First-principles data

- Mg3GeN3 [R-3, #148]: r2SCAN meta-GGA (remark: doubtful) c-axis phonon thermal conductivity κph at T = 300 K 4.737 W m⁻¹ K⁻¹
- GaAl2BSb4 [P3m1, #156]: r2SCAN meta-GGA (remark: doubtful; metallic, and in good metals electrons carry most of the heat; the lattice part leaves out scattering by electrons, so may be too high) c-axis phonon thermal conductivity κph at T = 300 K 14.39 W m⁻¹ K⁻¹
- beta-magnesium dichloride [P-3m1, #164]: rev-vdW-DF2 (remark: doubtful: two programs disagree under rev-vdW-DF2) c-axis phonon thermal conductivity κph at T = 300 K 1.460 W m⁻¹ K⁻¹